First-principles data

r2SCAN+rVV10 gives HfS2 on WSi2N4 a binding energy Eb of 16.91 meV/Å², a d_int of 3.287 angstrom and an interface dipole barrier of 0.102 eV.
r2SCAN+rVV10 gives PbI2 on HfNBr a binding energy Eb of 10.36 meV/Å², a d_int of 3.631 angstrom and an interface dipole barrier of 0.02 eV.
r2SCAN+rVV10 gives a vertical ZrS3/Cu2WS4 heterostructure of monolayers a binding energy Eb of 13.25 meV/Å², a d_int of 3.304 angstrom and an interface dipole barrier of -0.034 eV.
r2SCAN+rVV10 gives ZnPS3 on SnS2 a binding energy Eb of 13.0 meV/Å², a d_int of 3.44 angstrom and an interface dipole barrier of -0.00349 eV.
r2SCAN+rVV10 predicts that a vertical PtSSe/PbI2 heterostructure of monolayers has a binding energy Eb of 10.6 meV/Å², a d_int of 3.68 angstrom and an interface dipole barrier of 0.0674 eV.
r2SCAN+rVV10 predicts that a vertical GaGeTe/MoSeS heterostructure of monolayers has a binding energy Eb of 15.3 meV/Å², a d_int of 3.58 angstrom and an interface dipole barrier of -0.162 eV.
r2SCAN+rVV10 predicts that a vertical HfSe2/HfSSe heterostructure of monolayers has a binding energy Eb of 13.9 meV/Å², a d_int of 3.44 angstrom and an interface dipole barrier of 0.00335 eV.
r2SCAN+rVV10 predicts that a vertical PtSeS/MoSe2 heterostructure of monolayers has a binding energy Eb of 16.3 meV/Å², a d_int of 3.39 angstrom and an interface dipole barrier of 0.160 eV.
r2SCAN+rVV10 gives a vertical WS2/PbI2 heterostructure of monolayers a binding energy Eb of 11.86 meV/Å², a d_int of 3.595 angstrom and an interface dipole barrier of 0.055 eV.